DFT results

1. C₁₄H₁₂Cl₂Cu₂N₆ (C2/c, no. 15): r2SCAN+rVV10 shifted to the HSE06 gap calculated absorption onset energy minus bandgap 0.32 eV, lowest photon energy with direct absorption coefficient α_dir ≥ 10 μm⁻¹ 2.81 eV, absorption coefficient at 589 nm from direct transitions 0.00 per μm, η_max of an ideal 0.5 μm thick solar cell (direct transitions only) 7.5 %